DFT results

When SiO2 in C2/m is calculated with r²SCAN+rVV10, the net magnetization is 0.00 μ_B/atom.

We ran r²SCAN on HfNiGe in F-43m (under biaxial strain of -3.6% in the (001) plane) and found that its atomic volume is 15.7 A^3/atom.

We ran GGA-PBEsol on half-Heusler HfPdSn in F-43m (remark: without LO-TO splitting) and found that its ω_max(Γ) is 193 cm-1.

When As2FeGaO6 in R3m is calculated with HSE03 (remark: not the ground state), the highest spin moment of any atom is 4.204 Bohr magnetons.